DFT results

| compound | space group | theory | result |
|---|---|---|---|
| EuCu2Ga2 | P4/nmm | DFT (r2SCAN) | unit cell volume (Z = 2) 179.1 Å³ |
| TaPt3 | I4/mmm | hybrid DFT (HSE06) | conventional cell volume 248.4 Å³; number of formula units Z 4; volume per atom 15.53 Å³ |
| Sr4Cu2WMoO12 | P4/m | r2SCAN+U | volume of the conventional unit cell 247.8 Å³; number of atoms in the cell 20 |
| MgCd4S4Se | Imm2 | DFT (PBEsol) | cell volume V (20 atoms) 499.4 Å³ |
| tetragonal SnAg₂In₂Sb | No. 99 | r2SCAN+rVV10 | unit cell volume 142.0 Å³; number of atoms in the cell 6 |
| cubic ordered KBr₀.₇₅Cl₀.₂₅ | No. 229 | DFT (PBEsol) | conventional cell volume 466.5 Å³; number of atoms in the cell 16; volume per atom 29.16 Å³ |
| orthorhombic TiMgH₃ | No. 63 | DFT (PBEsol) | unit cell volume (20 atoms) 176.5 Å³; volume per atom 8.827 Å³ |
| monoclinic ZnCd₅S₆ | No. 12 | MACE-MPA-0 (machine-learned potential) | volume of the conventional unit cell 496.6 Å³; number of formula units Z 2 |
| tetragonal Fe₄Ti₃ | No. 139 | MACE-MPA-0 (machine-learned potential) | cell volume V 190.6 Å³; number of atoms in the cell 14; volume per atom 13.61 Å³ |
| rhombohedral CuGeAsSe | No. 160 | HSE06+D3 | conventional cell volume (hexagonal axes, 12 atoms) 251.4 Å³ |
| baddeleyite-type TiO₂ | - | DFT (PBEsol) | unit cell volume (12 atoms) 114.9 Å³; volume per atom 9.579 Å³ |
| CuPt-ordered AlGaAs₂ | - | r2SCANh | cell volume V (hexagonal axes) 272.2 Å³; number of formula units Z 3 |
| tetragonal GaLi₂Rh | No. 123 | DFT (r2SCAN) | cell volume V (Z = 1) 54.11 Å³ |
| trigonal Cu₃Co₄ | No. 156 | MEAM (force field) | unit cell volume (Z = 2) 160.3 Å³ |
| trigonal CdMgS₂ | No. 156 | DFT (LDA) | volume of the conventional unit cell 91.46 Å³; number of formula units Z 1 |
| trigonal ordered Hg₀.₂₅Zn₀.₇₅Te | No. 156 | optB88-vdW | volume of the unit cell 254.7 Å³; number of atoms in the cell 8 |